Calculated properties

r2SCAN+U gives RbNiTc$_2$O$_8$ (rubidium nickel technetium oxide) (space group C2/m) an energy above hull of 60 meV/atom, a states at Fermi level of 0.27 per eV per atom, an unenhanced Sommerfeld coefficient of 7.7 mJ/(mol K²) and a density of 3.84 g/cm³. DFT-r2SCAN gives GeB4O7 (space group Pmn21) a vibrational entropy (50 K) of 4 J/(mol K), a vibrational entropy (100 K) of 19 J/(mol K), a vibrational entropy (200 K) of 66 J/(mol K), a vibrational entropy (298 K) of 116 J/(mol K), a vibrational entropy (600 K) of 256 J/(mol K) and a vibrational entropy (1000 K) of 388 J/(mol K). DFT-r2SCAN gives Ni$_3$Sn$_4$:Cu,Zn (4 Cu_Ni per 9 Ni sites, 1 Zn_Sn per 12 Sn sites) a volume change on forming from the elements of -8.89 %, a heat of formation of -0.1367 eV/atom and an energy above competing phases of 0.0257 eV/atom. PET-MAD, harmonic, on a structure that the potential relaxed and DFT didn't gives ordered Sc$_{0.2}$In$_{0.8}$N (space group P3m1) a ratio of the lowest phonon gap's upper edge to its lower (1 if there is no gap) by a learned potential of 1, a zero-point energy by a learned potential of 63.0 meV per atom and a vibrational entropy at 298 K by a learned potential of 43.0 J/(mol K).